| compound | space group | theory | result |
|---|---|---|---|
| scheelite-type SrZnF4 | - | r2SCAN | electrons per atom (filled shells, Zn 3d) 9.9; band centre from the valence band top (filled shells, Zn 3d) -2.40 eV; electrons per atom (filled shells, F 2p) 5.8; band centre from the valence band top (filled shells, F 2p) -1.65 eV |
| BaAg2ZnF8 | P-1 | r2SCAN | elastic constant (C24) -8.9 GPa; elastic constant (C25) -0.8 GPa; elastic constant (C26) -20.5 GPa; elastic constant (C34) -4.1 GPa; elastic constant (C35) -0.5 GPa; elastic constant (C36) -8.0 GPa |
| Ni2Rh | Immm | r2SCAN | field gradient Vzz (Ni) -1.26 ×10²¹ V/m²; field gradient's asymmetry (Ni) 0.13; quadrupole coupling size (Ni) 4.92 MHz; highest NQR line (Ni) 2.47 MHz; field gradient Vzz (Rh) -1.87 ×10²¹ V/m²; field gradient's asymmetry (Rh) 0.16 |
| rhombohedral Sr2MgPtO6 | R-3 | r2SCAN | quadrupole coupling size (Mg) 0.653 MHz; highest NQR line (Mg) 0.196 MHz; field gradient Vzz (O) 10.3 ×10²¹ V/m²; field gradient's asymmetry (O) 0.08; quadrupole coupling size (O) 6.38 MHz; highest NQR line (O) 1.91 MHz |